DFT results

B3 BeSe, (001) in-plane biaxial strain of -2.25%, no out-of-plane cell relaxation | GW (G0W0@PBE) | calculated E_g^dir 6.055 eV; vs lab value: unstrained BeSe (zincblende, F-43m): smallest direct gap = 5.5 eV (direct gap at zone centre)
Pt3BrCl5 (No. 1) | r2SCAN+rVV10 | cell volume per atom 23.2 A^3/atom